Calculated properties

We ran r2SCAN+rVV10 on Sr5Bi2 (space group C2/c) and found that its density of states at the Fermi level with spin-orbit coupling is 0.41 per eV per atom.
When ordered Hf0.5Ti0.5Se2 (space group C2/m) is calculated with r2SCAN+rVV10, the density of states at the Fermi level with spin-orbit coupling is 0.05 per eV per atom.
When BiScOsO6 (space group P-31c) is calculated with DFT (r2SCAN), the density of states at the Fermi level with spin-orbit coupling is 0.38 per eV per atom.
When half-Heusler MgCuBi (space group F-43m) is calculated with DFT (r2SCAN), the density of states at the Fermi level with spin-orbit coupling is 0.14 per eV per atom.
When SrPd4Au2 (space group I4/mmm) is calculated with DFT (r2SCAN), the density of states at the Fermi level with spin-orbit coupling is 0.32 per eV per atom.
We ran DFT (r2SCAN) on Sc6IrP2 (space group P-62m) and found that its density of states at the Fermi level with spin-orbit coupling is 0.56 per eV per atom and its SOC-corrected cohesive energy is 5.17 eV per atom.
We ran DFT (r2SCAN) on Sr2Au15Sn2 (space group R-3m) and found that its density of states at the Fermi level with spin-orbit coupling is 0.31 per eV per atom.
We ran DFT (r2SCAN) on ThCoSiC (space group P4/nmm) and found that its density of states at the Fermi level with spin-orbit coupling is 0.42 per eV per atom.